NaLuTe<sub>2</sub> (space group P-3m1, No. 164) by r2SCAN+rVV10 -> B 35 GPa, elastic shear modulus 23 GPa, E 57 GPa
Ba<sub>2</sub>Ru<sub>2</sub>HgAs<sub>2</sub> (space group I4/mmm, No. 139) by r2SCAN+rVV10 -> B 57 GPa, elastic shear modulus 35 GPa, E 87 GPa
SrCa2SnS4 (space group P2/m) by r2SCAN+rVV10 -> B 60 GPa, elastic shear modulus 36 GPa, E 91 GPa
TiAl2 (space group I41/amd) by r²SCAN -> B 118 GPa, elastic shear modulus 90 GPa, E 215 GPa
K<sub>3</sub>NbO<sub>4</sub> (space group Pmn2<sub>1</sub>, No. 31) by r²SCAN -> B 31 GPa, elastic shear modulus 8 GPa, E 22 GPa
Ta<sub>3</sub>AsTe<sub>3</sub> (space group P6<sub>3</sub>/m, No. 176) by r²SCAN -> B 82 GPa, elastic shear modulus 52 GPa, E 129 GPa
CsAc<sub>2</sub>CuSe<sub>4</sub> (space group Cmcm, No. 63) by r2SCAN+rVV10 -> B 42 GPa, elastic shear modulus 20 GPa, E 53 GPa
CsRbI<sub>3</sub> (space group Cm, No. 8) by r2SCAN+rVV10 -> B 11 GPa, elastic shear modulus 6 GPa, E 14 GPa